YBa$_2$S$_3$ (space group C2/m); r²SCAN+rVV10; S$_{vib}$(50 K): 24.0 J/(mol K); S$_{vib}$(100 K): 73.8 J/(mol K); S$_{vib}$(200 K): 154.8 J/(mol K); S$_{vib}$(298 K): 210.0 J/(mol K); S$_{vib}$(600 K): 311.4 J/(mol K); S$_{vib}$(1000 K): 387.0 J/(mol K)
Ca(SCN)2 (space group C2/c); DFT-r2SCAN; S$_{vib}$(50 K): 15.4 J/(mol K); S$_{vib}$(100 K): 53.2 J/(mol K); S$_{vib}$(200 K): 116.9 J/(mol K); S$_{vib}$(298 K): 165.2 J/(mol K); S$_{vib}$(600 K): 263.2 J/(mol K); S$_{vib}$(1000 K): 343.7 J/(mol K)
BaInBF$_6$ (space group P1); r²SCAN+rVV10; S$_{vib}$(50 K): 45.0 J/(mol K); S$_{vib}$(100 K): 106.2 J/(mol K); S$_{vib}$(200 K): 199.8 J/(mol K); S$_{vib}$(298 K): 266.4 J/(mol K); S$_{vib}$(600 K): 402.3 J/(mol K); S$_{vib}$(1000 K): 510.3 J/(mol K)
Sr$_3$CrB$_3$O$_9$ (space group R$\bar{3}$); r²SCAN+U; S$_{vib}$(50 K): 14 J/(mol K); S$_{vib}$(100 K): 66 J/(mol K); S$_{vib}$(200 K): 179 J/(mol K); S$_{vib}$(298 K): 274 J/(mol K); S$_{vib}$(600 K): 490 J/(mol K); S$_{vib}$(1000 K): 675 J/(mol K)